AlInPSb (space group R3m, rhombohedral)
functional: PET-MAD-S 1.6 (machine-learned potential)
volume of the unit cell (hexagonal axes): 326.3 Å³
number of atoms in the cell: 12

rhombohedral LaAlO3 (space group R-3c)
functional: MACE-MPA-0 (machine-learned potential)
volume of the unit cell (hexagonal axes): 335.2 Å³
number of formula units Z: 6
volume per atom: 11.17 Å³

C15 HfZn₂ (space group Fd3̄m, cubic)
functional: r²SCAN
volume of the unit cell: 386.3 Å³
number of atoms in the cell: 24
volume per atom: 16.09 Å³

L12 Ir₃Nb
functional: LDA
volume of the unit cell: 57.60 Å³
number of atoms in the cell: 4